First-principles data

- copper(II) aluminate (Imma, no. 74): r²SCAN+U magnetic moment per formula unit 0.00 μB
- RbKMn2Cl6 (Cmmm): BLYP (remark: another spin order may be lower) magnetic moment per formula unit 10.0 μB
- bismuth manganese trioxide (P4mm, no. 99): PBE magnetic moment per formula unit 3.96 μB
- V3S2Se4 (P3m1, no. 156): r2SCAN (remark: another spin order may be lower) magnetic moment per formula unit 2.91 μB
- Ga2FeO4 (I4_1/amd, no. 141): r²SCAN+U magnetic moment per formula unit 0.00 μB
- zirconium(IV) selenide (Fd-3m, no. 227): r²SCAN+rVV10 magnetic moment per formula unit 0.00 μB
- Cd2Rh3Sc2 (I4/mmm, no. 139): r2SCAN magnetic moment per formula unit 0.00 μB
- Ir2Ni3Sr (Cmcm, no. 63): r2SCAN magnetic moment per formula unit 2.02 μB
- Mn9K2O19 (C2/m, no. 12): PBE+U (remark: another spin order may be lower) magnetic moment per formula unit 27.0 μB
- beryllium carbonate (R3c, no. 161): r²SCAN+rVV10 magnetic moment per formula unit 0.00 μB
- Rh4La2P3 (P-62m, no. 189): r2SCAN magnetic moment per formula unit 0.00 μB
- LaO2 (Fm-3m, no. 225): PBE magnetic moment per formula unit 1.00 μB